Calculated properties

La2Cu3Zn [Fmmm]; DFT (r2SCAN); unscreened plasma energy of free electrons 4.61 eV; least unscreened plasma energy over polarisations 3.99 eV; lowest plasmon 11.84 eV; plasmonic quality −ε1/ε2 at 633 nm 1.8; sunlight absorbed by an opaque piece 29 %; daylight through a 10 nm film 47 %
Ca₂RhIn₈ [P4/mmm, tetragonal]; DFT (r2SCAN); unscreened plasma energy of free electrons 4.95 eV; least unscreened plasma energy over polarisations 4.02 eV; lowest plasmon 11.70 eV; plasmonic quality −ε1/ε2 at 633 nm 0.85; sunlight absorbed by an opaque piece 26 %; daylight through a 10 nm film 19 %
CaScPt [Pnma, orthorhombic]; DFT (r2SCAN); unscreened plasma energy of free electrons 2.33 eV; least unscreened plasma energy over polarisations 1.96 eV; lowest plasmon 11.32 eV; plasmonic quality −ε1/ε2 at 633 nm 0.32; sunlight absorbed by an opaque piece 48 %; daylight through a 10 nm film 41 %
gamma''-NbNi₃ [I4/mmm, tetragonal]; DFT (r2SCAN); unscreened plasma energy of free electrons 4.23 eV; least unscreened plasma energy over polarisations 3.53 eV; lowest plasmon 9.67 eV; interband onset 0.43 eV; sunlight absorbed by an opaque piece 42 %; daylight through a 10 nm film 10 %